DFT results

r²SCAN+D3(BJ) predicts that TiTaS2Se2 (C2/m) has an average distance from the Ti site to its 6 nearest neighbors of 2.512 Å.